Calculations on electrons in Ag2HgSiS4 (I-42m) with r2SCAN with spin–orbit coupling (remark: The undoped crystal's own electrons and holes change the coefficient by 10 μV/K or more up to 10¹⁸ per cm³ at 900 K, and the second set's often at heavier doping and lower temperature too. Those values hang on the gap, and on giving electrons and holes the same relaxation time. r2SCAN usually makes a gap too narrow. HSE06 gives these bands a gap of 1.53 eV) yield a highest power factor over relaxation time (300 K) of 2.6 ×10¹⁰ W/(m K² s), a highest power factor over relaxation time (600 K) of 11 ×10¹⁰ W/(m K² s) and a highest power factor over relaxation time (900 K) of 22 ×10¹⁰ W/(m K² s).
Calculations on Ge0.4Te0.34Se0.26 glass with r2SCAN+rVV10 (remark: a learned potential made the glass) yield a density of 5.012 g/cm³, a Young's modulus of 21.897 GPa, a mean coordination of 2.810, a mean bond length of 2.563 Å and a formation energy of -0.039 eV/atom.
Calculations on K3AcBi2S6 (C2/m) with r2SCAN+rVV10 yield an energy above hull of 0.0 meV/atom, a cohesive energy of 3.88 eV/atom, a density of 4.71 g/cm³ and a formation energy with spin-orbit coupling of -1.306 eV/atom.
Calculations on NpNaRb2Br6 (P2_1/c) with r2SCAN+U yield an energy above hull of 16 meV/atom and a density of 4.17 g/cm³.
Calculations on SrMg2Al9 (R-3m) with r2SCAN meta-GGA yield a field gradient Vzz (Sr) of 1.86 ×10²¹ V/m², a field gradient's asymmetry (Sr) of 0.00, a quadrupole coupling size (Sr) of 13.7 MHz, a highest NQR line (Sr) of 2.29 MHz, a field gradient Vzz (Mg) of -0.05 ×10²¹ V/m² and a field gradient's asymmetry (Mg) of 0.00.
With r2SCAN+U, we obtain for Mn3NiZn2O8 (C2/m) a mean spins with what they induce (Ni) of 2 μB.
With r2SCAN meta-GGA, we obtain for IrRh4La7 (Cm) an elastic constant (C11) of 92.0 GPa, an elastic constant (C12) of 51.6 GPa, an elastic constant (C13) of 41.2 GPa, an elastic constant (C22) of 93.4 GPa, an elastic constant (C23) of 39.0 GPa and an elastic constant (C33) of 86.1 GPa.
With r2SCAN meta-GGA, we obtain for a random alloy of Ta0.25Y0.75B2 (P6/mmm) a mixing energy of -25.8 meV/atom, an interaction parameter of -0.412 eV per shared site, a density of 6.61 g/cm³ and a volume above Vegard's law of -1.4 %.
Calculations on GaCo4Mn3 (I4/mmm) with r2SCAN meta-GGA (remark: without LO-TO splitting) yield a highest zone-center phonon frequency of 311 cm-1.
Calculations on Hf3AlN(001)/MoSe2(0001) with r2SCAN+rVV10 with HSE06 band edges (remark: this method failed a lab check: a barrier's change between two metals on one substrate) yield an electron barrier of 0.81 eV and a hole barrier of 0.59 eV.
Calculations on Sr2Pd6GeBi (C2/m) with r2SCAN meta-GGA yield a mean interband ε2 from 800 to 2500 nm of 27.
Calculations on MoTaTi (Cmcm) with r2SCAN meta-GGA yield a field gradient Vzz (Ti) of 2.63 ×10²¹ V/m², a field gradient's asymmetry (Ti) of 0.69, a quadrupole coupling size (Ti) of 15.7 MHz, a highest NQR line (Ti) of 3.20 MHz, a field gradient Vzz (Ta) of -6.28 ×10²¹ V/m² and a field gradient's asymmetry (Ta) of 0.36.
Calculations on LiTeO3F (C2/m) with DFT (PBEsol) yield a mean electron effective mass of 0.62 m_e.
With r2SCAN meta-GGA, we obtain for MgSe (P42/mnm) (+2.25% shear strain between [001] and [110]) (remark: without LO-TO splitting) a highest zone-center phonon frequency of 316 cm-1.
With r2SCAN meta-GGA, we obtain for Pt5TiMg4 (P4/mmm) a field gradient Vzz (Ti) of 0.61 ×10²¹ V/m², a field gradient's asymmetry (Ti) of 0.00, a quadrupole coupling size (Ti) of 3.65 MHz and a highest NQR line (Ti) of 0.782 MHz.
With r2SCAN+rVV10 with HSE06 band edges, we obtain for a Mo atom occupying a W lattice site (Mo_W) in 2H-tungsten disulfide (in the growth that favours it most) a formation energy with Fermi level in mid gap of -0.03 eV.